DFT results

1. CrKF₄ in Cmc2₁: DFT-PBE volume of the conventional unit cell (24 atoms) 369.1 Å³
2. Ag3Cl2At in Imm2: r2SCAN+SOC cell volume V (Z = 2) 357.8 Å³
3. Al₃Ga₅P₃As₅ in P3m1: DFT (LDA) unit cell volume 341.1 Å³, number of formula units Z 1, volume per atom 21.32 Å³
4. MnYSb in Pnma: DFT-PBE unit cell volume (Z = 4) 265.8 Å³
5. VTa₂O₆ in C2/m: DFT-r2SCAN unit cell volume (Z = 2) 225.4 Å³, volume per atom 12.52 Å³
6. NiPtGeSi in Pm: DFT-PBEsol unit cell volume 112.1 Å³, number of atoms in the cell 8, volume per atom 14.02 Å³
7. PdLaGeO in P4/nmm: optPBE-vdW unit-cell volume 149.5 Å³, number of formula units Z 2
8. Sc3ZrON3 in P4mm: DFT-r2SCAN volume of the conventional unit cell 91.76 Å³, number of atoms in the cell 8
9. Ir₃S₈ in R3̄: mBEEF cell volume (hexagonal axes) 543.0 Å³, number of formula units Z 3
10. GaCdHg₂CuTe₅ in C222₁: r2SCAN+rVV10 unit cell volume (Z = 4) 1255 Å³
11. Mn2Ga in I4/mmm: DFT-r2SCAN cell volume V (Z = 2) 87.12 Å³
12. W₂BiLiO₈ in I4̄: WC cell volume V (Z = 2) 307.8 Å³
13. Zn₄Cd₆S₆Te₃Se in P1: DFT-PBEsol volume of the conventional unit cell (20 atoms) 503.1 Å³
14. Ti3Te2 in I4/mmm: r2SCAN+rVV10 unit cell volume (Z = 2) 220.5 Å³, volume per atom 22.05 Å³
15. IrLuSi₃ in I4mm: rev-vdW-DF2 cell volume (10 atoms) 167.7 Å³
16. full-Heusler SnNi₂Zr: DFT-r2SCAN cell volume V (16 atoms) 245.8 Å³